Formula, Space group, Theory, Result
BaSrAm2O6, P21/m, r²SCAN, Sr quadrupolar coupling constant CQ (absolute value) 47.8 MHz; maximum strontium nuclear quadrupole resonance (NQR) frequency 7.95 MHz
C₁₀H₈CoN₂S₂, C2/c, r2SCAN+rVV10, Co quadrupolar coupling constant CQ (absolute value) 40.3 MHz; maximum cobalt nuclear quadrupole resonance (NQR) frequency 8.15 MHz; EFG Vzz (S) 18.0 ×10²¹ V/m²; quadrupole asymmetry parameter for sulfur 0.22; S quadrupolar coupling constant CQ (absolute value) 30.2 MHz; maximum sulfur nuclear quadrupole resonance (NQR) frequency 15.2 MHz
Ti₆MnAs₂, P6̄2m, r²SCAN, As quadrupolar coupling constant CQ (absolute value) 10.7 MHz; maximum arsenic nuclear quadrupole resonance (NQR) frequency 5.34 MHz
cesium hexachlorotantalate, C2/c, r2SCAN+rVV10, Ta quadrupolar coupling constant CQ (absolute value) 90.4 MHz; maximum tantalum nuclear quadrupole resonance (NQR) frequency 19.0 MHz
Sc₂InGe₂, P4/mbm, r²SCAN, In quadrupolar coupling constant CQ (absolute value) 95.4 MHz; maximum indium nuclear quadrupole resonance (NQR) frequency 15.9 MHz; EFG Vzz (Ge) -11.0 ×10²¹ V/m²; quadrupole asymmetry parameter for germanium 0.18; Ge quadrupolar coupling constant CQ (absolute value) 52.1 MHz; maximum germanium nuclear quadrupole resonance (NQR) frequency 8.66 MHz
CaNiSiN, P4/nmm, r²SCAN, Ni quadrupolar coupling constant CQ (absolute value) 4.26 MHz; maximum nickel nuclear quadrupole resonance (NQR) frequency 2.13 MHz; EFG Vzz (Si) -6.28 ×10²¹ V/m²; quadrupole asymmetry parameter for silicon 0.00; EFG Vzz (N) -0.71 ×10²¹ V/m²; quadrupole asymmetry parameter for nitrogen 0.00
MnAl₂I₆Br₂, C2/m, r2SCAN+U+rVV10, Al quadrupolar coupling constant CQ (absolute value) 4.85 MHz; maximum aluminum nuclear quadrupole resonance (NQR) frequency 1.44 MHz; EFG Vzz (Br) 30.7 ×10²¹ V/m²; quadrupole asymmetry parameter for bromine 0.04; Br quadrupolar coupling constant CQ (absolute value) 229 MHz; maximum bromine nuclear quadrupole resonance (NQR) frequency 114 MHz
CuMg₂GeSe₄, I4̄2m, r2SCAN+rVV10, Mg quadrupolar coupling constant CQ (absolute value) 0.564 MHz; maximum magnesium nuclear quadrupole resonance (NQR) frequency 0.169 MHz; EFG Vzz (Ge) -0.10 ×10²¹ V/m²; quadrupole asymmetry parameter for germanium 0.00; Ge quadrupolar coupling constant CQ (absolute value) 0.487 MHz; maximum germanium nuclear quadrupole resonance (NQR) frequency 0.081 MHz
BaCaMgSb2, Cmc21, r2SCAN+rVV10, Ca quadrupolar coupling constant CQ (absolute value) 1.37 MHz; maximum calcium nuclear quadrupole resonance (NQR) frequency 0.294 MHz; EFG Vzz (Mg) 0.87 ×10²¹ V/m²; quadrupole asymmetry parameter for magnesium 0.78; Mg quadrupolar coupling constant CQ (absolute value) 4.17 MHz; maximum magnesium nuclear quadrupole resonance (NQR) frequency 1.14 MHz
CrGeSe₃, P2₁/m, r2SCAN+rVV10, Ge quadrupolar coupling constant CQ (absolute value) 10.9 MHz; maximum germanium nuclear quadrupole resonance (NQR) frequency 1.76 MHz
C10H10Br4Cl2CuN2, C2/c, r2SCAN+rVV10, Cu quadrupolar coupling constant CQ (absolute value) 81.2 MHz; maximum copper nuclear quadrupole resonance (NQR) frequency 40.6 MHz; EFG Vzz (Cl) 35.9 ×10²¹ V/m²; quadrupole asymmetry parameter for chlorine 0.24; Cl quadrupolar coupling constant CQ (absolute value) 70.9 MHz; maximum chlorine nuclear quadrupole resonance (NQR) frequency 35.8 MHz
KCuScS₃, P2₁/m, r²SCAN, Cu quadrupolar coupling constant CQ (absolute value) 33.7 MHz; maximum copper nuclear quadrupole resonance (NQR) frequency 18.1 MHz; EFG Vzz (Sc) 1.40 ×10²¹ V/m²; quadrupole asymmetry parameter for scandium 0.17; Sc quadrupolar coupling constant CQ (absolute value) 7.45 MHz; maximum scandium nuclear quadrupole resonance (NQR) frequency 1.59 MHz